Simulation summary

Crystal; Functional; Remark; Result
LaPd₃ (100) (Pm3̄m) on Nb₅B₆ (010) (Cmmm); r²SCAN+rVV10; -; "work of separation 4.43 J/m²; shortest distance across 2.47 Å; contact potential 0.764 eV"
Ga₂Te₅ (100) (I4/m) on CdAs₂ (100) (I4₁22); r²SCAN+rVV10; -; "work of separation 0.477 J/m²; shortest distance across 2.80 Å; interface dipole 1.16 eV"
NbRh₃ (110) (Pm3̄m) on ZnSiN₂ (010) (Pna2₁); r²SCAN+rVV10; this method failed a lab check: work of separation; work of separation 2.71 J/m²
Fm-3m Ni(100) on Pm-3n W(100); r²SCAN+rVV10; -; "work of separation 6.09 J/m²; shortest distance across 2.38 Å; contact potential -0.14 eV"
ZrSi₂ (021) (Cmcm) on GaAs (110) (F4̄3m); r²SCAN+rVV10; this method failed a lab check: work of separation; work of separation 1.17 J/m²
Sb₂S₃ (100) (Pnma) on ScF₃ (100) (Pm3̄m); r²SCAN+rVV10; -; "work of separation 0.30 J/m²; shortest distance across 2.41 Å; interface dipole -1.00 eV"
NiTe₂ (0001) (P3̄m1) on In (101) (I4/mmm); r²SCAN+rVV10; -; "work of separation 0.796 J/m²; shortest distance across 3.08 Å; contact potential 0.695 eV"
BeTe (100) (F4̄3m) on NdN (100) (Fm3̄m), coincidence cell 2; r²SCAN+rVV10; -; "work of separation 1.56 J/m²; shortest distance across 1.55 Å; interface dipole 2.72 eV"
B (011̄2) (R3̄m) on CdP₂ (010) (Pna2₁); r²SCAN+rVV10; -; "work of separation 2.31 J/m²; shortest distance across 1.94 Å; interface dipole 1.50 eV"
La₂O₃ (0001) (P3̄m1) on Si₃N₄ (0001) (P6₃/m); r²SCAN+rVV10; -; "work of separation 3.20 J/m²; shortest distance across 1.68 Å; interface dipole -2.21 eV"
In₂Si₂O₇ (110) (C2/m) on AlP (110) (F4̄3m); r²SCAN+rVV10; -; "work of separation 1.45 J/m²; shortest distance across 1.66 Å; interface dipole -0.71 eV"
Li₂CN₂ (213) (I4/mmm) on La₂O₃ (0001) (P3̄m1); r²SCAN+rVV10; -; "work of separation 0.729 J/m²; shortest distance across 1.87 Å; interface dipole 0.379 eV"
KCl (100) (Fm3̄m) on BaZrO₃ (100) (Pm3̄m); r²SCAN+rVV10; -; "work of separation 1.20 J/m²; shortest distance across 2.68 Å; interface dipole 0.00753 eV"
I4/mmm Ba2ZrO4(001) on Pnma LaYO3(100); r²SCAN+rVV10; -; "work of separation 0.712 J/m²; shortest distance across 2.58 Å; interface dipole -1.63 eV"
Zr (0001) (P6₃/mmc) on Rh (111) (Fm3̄m); r²SCAN+rVV10; -; "work of separation 5.71 J/m²; shortest distance across 2.48 Å; contact potential -0.93 eV"
TaB (111)/Zr (0001) interface; r²SCAN+rVV10; -; "work of separation 4.63 J/m²; work of adhesion (at most twice the metal's surface energy) 3.90 J/m²; contact angle 0 degrees; spacing 1.92 Å"
Ni (110) (Fm3̄m) on Ca₃BiN (110) (Pm3̄m); r²SCAN+rVV10; this method failed a lab check: work of separation; work of separation 1.49 J/m²
SiO₂ (001) (I4̄2d) on Ag₂BaGeS₄ (001) (I4̄2m); r²SCAN+rVV10; -; "work of separation 1.44 J/m²; shortest distance across 2.17 Å; interface dipole 4.57 eV"
Lu₂O₃ (100) (Ia3̄) on ScAlN₂ (010) (Pmc2₁) [wurtzite (10-10)]; r²SCAN+rVV10; -; "work of separation 1.99 J/m²; shortest distance across 2.00 Å; interface dipole -0.47 eV"
PrSF (001) (P4/nmm) on LaSF (001) (P4/nmm), coincidence cell 2; r²SCAN+rVV10; -; "work of separation 0.312 J/m²; shortest distance across 3.23 Å; interface dipole 0.109 eV"
Pb(111) on Pt2Si(101) (ThH2 structure); r²SCAN+rVV10; -; "work of separation 1.76 J/m²; work of adhesion (at most twice the metal's surface energy) 0.93 J/m²; contact angle 0 degrees; spacing 2.18 Å"
CaTiO₃ (001)/Rh (001) interface; r²SCAN+rVV10; this method failed a lab check: a work of adhesion's change between two substrates; "work of separation 1.59 J/m²; work of adhesion (at most twice the metal's surface energy) 1.59 J/m²; contact angle 119 degrees"
YSi (010) (Cmcm) on NbRu (111) (P4/mmm), coincidence cell 2; r²SCAN+rVV10; -; "work of separation 3.45 J/m²; shortest distance across 2.45 Å; contact potential -1.95 eV"
AlGaN₂ (100) (Pmc2₁) [wurtzite (11-20)] on LaTaO₄ (001) (P2₁/c); r²SCAN+rVV10; -; "work of separation 1.46 J/m²; shortest distance across 1.86 Å; interface dipole 1.80 eV"
LiO (112̄0) (P6₃/mmc) on CuAlSe₂ (110) (I4̄2d), coincidence cell 2; r²SCAN+rVV10; -; "work of separation 1.12 J/m²; shortest distance across 1.70 Å; interface dipole -0.530 eV"
LuNbO₄ (010) (C2/c) on La₂O₃ (011̄1) (P3̄m1); r²SCAN+rVV10; -; "work of separation 1.23 J/m²; shortest distance across 1.99 Å; interface dipole 1.59 eV"
SrBiO₃ (101̄) (P2₁/c) on CdSe (110) (F4̄3m); r²SCAN+rVV10; -; "work of separation 0.98 J/m²; shortest distance across 1.79 Å; interface dipole -0.50 eV"
Fm-3m Rb2Se(110) on Pm-3m CsPbCl3(110); r²SCAN+rVV10; -; "work of separation 0.691 J/m²; shortest distance across 2.76 Å; interface dipole -1.18 eV"
ZrO₂ (110) (Fm3̄m) on BiO₂ (100) (C2/c); r²SCAN+rVV10; -; "work of separation 1.25 J/m²; shortest distance across 2.07 Å; interface dipole 0.38 eV"
P63/mmc Ru(0001) on I4/mmm Mn2Au(001), fit 2; r²SCAN+rVV10; -; "work of separation 3.98 J/m²; shortest distance across 2.39 Å; contact potential 1.09 eV"
TiO2-terminated SrTiO₃ (001)/Pt (111) interface; r²SCAN+rVV10; this method failed a lab check: a work of adhesion's change between two substrates; "work of separation 1.27 J/m²; work of adhesion (at most twice the metal's surface energy) 1.27 J/m²; contact angle 113 degrees"
PbBrF (001) (P4/nmm) on HfO₂ (001) (P4₂/nmc); r²SCAN+rVV10; -; "work of separation 0.22 J/m²; shortest distance across 3.05 Å; interface dipole -0.18 eV"